DFT results

Compound & Space group & Theory & Result \\
\hline
2H-molybdenum(IV) selenide & - & rev-vdW-DF2 & unit-cell volume (6 atoms) 123.1 Å³ \\
WC-type niobium(III) nitride & - & GGA-PBEsol & unit-cell volume 21.40 Å³; number of atoms in the cell 2 \\
tetragonal Fr₂CsBiH₂F₄ & #139 & PET-MAD-S 1.6 (machine-learned potential) & unit-cell volume 520.0 Å³; number of atoms in the cell 20 \\
rhombohedral rubidium silver palladium fluoride RbAgPd₂F₆ & #155 & HSE06 hybrid DFT & unit-cell volume (hexagonal axes, Z = 3) 462.0 Å³; volume per atom 15.40 Å³ \\
orthorhombic strontium tin oxide Sr₃Sn₂O₇ & #36 & r2SCAN meta-GGA & unit-cell volume 682.1 Å³; number of atoms in the cell 48; volume per atom 14.21 Å³ \\
monoclinic HgSnGePAs & #6 & HSE06 hybrid DFT & unit-cell volume 126.0 Å³; number of formula units Z 1; volume per atom 25.20 Å³ \\
SiMo4Ge7 & Pm & rev-vdW-DF2 & unit-cell volume (12 atoms) 192.6 Å³ \\
HgIn3 & R-3m & r2SCAN meta-GGA & unit-cell volume (hexagonal axes, 12 atoms) 318.5 Å³ \\